First-principles data

## HfVS2Se2 (space group Pm), sheet, 2 layers
r2SCAN+D3(BJ) results
cleavage energy: 0.41 J/m²

## triclinic C₁₆H₈F₃NS₃ (space group #2)
r2SCAN+rVV10 results
formation energy: -0.17 eV per atom

## rhombohedral As1 C1 Hf2 (space group #160)
r2SCAN meta-GGA results
field gradient Vzz (C): 0.08 ×10²¹ V/m²
field gradient's asymmetry (C): 0.00
field gradient Vzz (As): -1.83 ×10²¹ V/m²
field gradient's asymmetry (As): 0.00
quadrupole coupling size (As): 13.7 MHz
highest NQR line (As): 6.87 MHz

## monoclinic Al1 Ga1 Hg1 Se2 Te2 (space group #5)
HSE06 hybrid DFT results
volume: 29.6 Å³ per atom

## cubic intermetallic VMn₂Ir (space group #225)
r2SCAN meta-GGA results
interband ε2 (3 eV): 24
interband ε2 (5 eV): 10

## monoclinic S5 Si1 Y2 (space group #14)
r2SCAN shifted to the HSE06 gap results
refractive index at long wavelengths: 2.51
electronic permittivity: 6.31
refractive index at 589 nm: 2.64
birefringence at long wavelengths: 0.080
birefringence at 589 nm: 0.093
Abbe number: 15

## Zn2MoO5 (space group P21/c)
r2SCAN meta-GGA results
formation energy: -1.82 eV per atom

## rhombohedral indium gallium aluminum phosphide In₂Ga₂AlP₅ (space group #160)
AM05 results
electron effective mass: 0.10 electron masses

## rhombohedral KCmSe₂ (space group #166)
r2SCAN+rVV10 shifted to the HSE06 gap results
onset of direct absorption at 1 per μm: 3.17 eV
computed onset above band gap: 0.40 eV
onset of direct absorption at 10 per μm: 3.34 eV
direct absorption at 589 nm: 0.00 per μm
efficiency of an ideal solar cell 0.5 μm thick by direct absorption: 2.7 %

## MgCo2(PO4)2F2 (space group P-1)
r2SCAN+U shifted to the HSE06 gap results
computed onset above band gap: 0.02 eV
onset of direct absorption at 10 per μm: 2.52 eV
direct absorption at 589 nm: 0.00 per μm
efficiency of an ideal solar cell 0.5 μm thick by direct absorption: 13.5 %

## rhombohedral rubidium potassium thallium chloride Rb₄KTl₃Cl₈ (space group #166)
r2SCAN+rVV10 results
bulk modulus: 21 GPa

## SrAgZn2Ge (space group Imm2)
r2SCAN meta-GGA results
elastic constant (C11): 124 GPa
elastic constant (C12): 18.1 GPa
elastic constant (C13): 50.2 GPa
elastic constant (C22): 121 GPa
elastic constant (C23): 43.6 GPa
elastic constant (C33): 105 GPa

## L21 Co₂FeAl
DFT (PBEsol) results
electron phonon coupling lambda (carriers by spin, minority): 0.024
transport electron phonon coupling (carriers by spin, minority): 0.03

## MgFeO(BO₃) warwickite
r2SCAN+U results
remark: without LO-TO splitting
highest zone-center phonon: 1416 cm⁻¹

## FeAuF6 (space group R-3)
DFT (PBEsol) results
remark: without LO-TO splitting
highest zone-center phonon: 504 cm⁻¹

## orthorhombic Ba2 Co1 Cu2 La1 O7 (space group #47)
r2SCAN+U results
mean Bader basin volume (Ba): 22.2 Å³
mean Bader basin volume (La): 17.0 Å³
mean Bader basin volume (Cu): 10.0 Å³
mean Bader basin volume (Co): 12.4 Å³
mean Bader basin volume (O): 12.5 Å³